1. magnesioferrite (magnesium ferrite): PBEsol+U (remark: not the ground state) magnetic moment 10.00 μB per formula unit
2. La3CdO (space group No. 74): r2SCAN+rVV10 total spin moment 0.00 μB per formula unit
3. GdAgPb6 (space group No. 225): r2SCAN net moment 0.00 μB/formula unit
4. Mn2SnSiO6 (space group No. 6): r2SCAN+U+rVV10 net moment per formula unit 0.00 μB
5. SrMnCl4 (space group No. 141): r2SCAN+U+rVV10 net moment per formula unit 0.00 μB
6. SrPdTeF (space group No. 129): r2SCAN total magnetic moment 0.00 μB per formula unit
7. La2MgSnO6 (space group No. 14): HSE06 net moment per formula unit 0.00 μB
8. FeIr2 (space group No. 12): r2SCAN+rVV10 (remark: not the ground state) total magnetic moment per formula unit 3.33 μB